crystal & space group & method & unit cell volume [Å³] & number of atoms in the cell \\
\hline
orthorhombic Mo$_{3}$Ta$_{2}$W & No. 35 & HSE06 hybrid DFT & 195.3 & 12 \\